Within r2SCAN, TaWN [P4/nmm] is found to have a unit-cell volume (Z = 2) of 74.52 Å³.
Within PBEsol, Ga2STe2 [Cm] is found to have a unit-cell volume (10 atoms) of 279.1 Å³.
Within PET-OMAD-S (machine-learned potential), LaZr7Si8 [Cm] is found to have a unit-cell volume of 580.7 Å³, a number of formula units Z of 2 and a volume per atom of 18.15 Å³.
HgSbAs [R3m] was studied in r²SCAN+D3(BJ), where its unit-cell volume (hexagonal axes, 9 atoms) equals 261.9 Å³.
Within PET-OMAD-S (machine-learned potential), rock-salt KBr [Fm-3m] is found to have a unit-cell volume (8 atoms) of 280.9 Å³.
VTiSn2C4 [P3m1] was studied in r2SCAN, where its unit-cell volume equals 113.5 Å³ and its number of atoms in the cell equals 8.
Within MACE-MPA-0 (machine-learned potential), Nb3VC3 [R3m] is found to have a unit-cell volume (hexagonal axes, 21 atoms) of 250.4 Å³ and a volume per atom of 11.93 Å³.
TiVN2 [Pmm2] was studied in GFN1-xTB (tight binding), where its unit-cell volume (4 atoms) equals 34.76 Å³.
TaW5Ti [Fmm2] was studied in HSE06, where its unit-cell volume equals 450.7 Å³ and its number of atoms in the cell equals 28.
Within PET-OMat-S (machine-learned potential), W2MoCo3 [Pmm2] is found to have a unit-cell volume of 79.52 Å³, a number of formula units Z of 1 and a volume per atom of 13.25 Å³.
Within r2SCAN, BaMnRuH6 [Cc] is found to have a unit-cell volume of 411.5 Å³ and a number of formula units Z of 4.
SrZr4N5 [C2/m] was studied in r2SCAN, where its unit-cell volume (20 atoms) equals 259.4 Å³ and its volume per atom equals 12.97 Å³.
Within RPBE, Ni2GeSi [Pmc2_1] is found to have a unit-cell volume of 106.6 Å³, a number of formula units Z of 2 and a volume per atom of 13.32 Å³.
Ca2AgNi2V2O8(AsO4) [P2_1/c] was studied in r²SCAN+U, where its unit-cell volume (Z = 4) equals 996.8 Å³ and its volume per atom equals 12.46 Å³.
Cs2TiCl4F2 [C2/m] was studied in r²SCAN+rVV10, where its unit-cell volume equals 493.6 Å³ and its number of atoms in the cell equals 18.
Mg2YAs2 [P-3m1] was studied in PBEsol, where its unit-cell volume equals 109.3 Å³, its number of formula units Z equals 1 and its volume per atom equals 21.85 Å³.
Within PET-OMat-S (machine-learned potential), Cu6SbAsSe8 [Amm2] is found to have a unit-cell volume (Z = 2) of 732.2 Å³.
marcasite-type CoAs2 was studied in r2SCAN, where its unit-cell volume (Z = 2) equals 92.10 Å³ and its volume per atom equals 15.35 Å³.
ZnAl2O4 spinel [Fd-3m] was studied in PET-OMAD-S (machine-learned potential), where its unit-cell volume (56 atoms) equals 530.8 Å³ and its volume per atom equals 9.479 Å³.
Within r2SCAN, Ir2Rh3NiPt [P-1] is found to have a unit-cell volume (Z = 2) of 191.5 Å³.
NiGe [P213] was studied in PBE, where its unit-cell volume (8 atoms) equals 106.1 Å³.
Cu2Ga2Sn [P-3m1] was studied in PET-OMat-S (machine-learned potential), where its unit-cell volume equals 90.99 Å³ and its number of atoms in the cell equals 5.
Ta2Nb9 [C2/m] was studied in PET-OMat-S (machine-learned potential), where its unit-cell volume equals 402.5 Å³, its number of atoms in the cell equals 22 and its volume per atom equals 18.30 Å³.
ZrAuGa2 [P4/mmm] was studied in LDA, where its unit-cell volume (Z = 1) equals 66.68 Å³.
K4CdP2 [R-3m] was studied in revTPSS, where its unit-cell volume (hexagonal axes, Z = 3) equals 771.5 Å³.
Within LDA, zincblende Si0.5Ge0.5 [F-43m] is found to have a unit-cell volume of 168.8 Å³ and a number of atoms in the cell of 8.
Within r²SCAN+rVV10, C6H4F2 [P2_1/c] is found to have a unit-cell volume of 471.4 Å³, a number of atoms in the cell of 48 and a volume per atom of 9.820 Å³.
Within r2SCAN, Bi-V is found to have a unit-cell volume (2 atoms) of 62.19 Å³ and a volume per atom of 31.10 Å³.
PbV2O7 [R-3c] was studied in r²SCAN+U, where its unit-cell volume (hexagonal axes, 60 atoms) equals 1058 Å³.
TiSTe [P63mc] was studied in rev-vdW-DF2, where its unit-cell volume (6 atoms) equals 140.8 Å³.
Within PBEsol, Pb2CdS2Se [P-3m1] is found to have a unit-cell volume (6 atoms) of 146.5 Å³.
CrSnTe3 [R-3] was studied in r²SCAN+rVV10, where its unit-cell volume (hexagonal axes, Z = 6) equals 882.9 Å³.